Q: What does vdW-DF2 give for the yttrium molybdenum oxide Y2Mo4O15 [P21/c]?
A: The unit cell volume is 716.5 Å³ and the number of atoms in the cell is 42.

Q: What does r2SCAN give for KPaO3 [P4/mbm]?
A: The unit cell volume (10 atoms) is 164.8 Å³.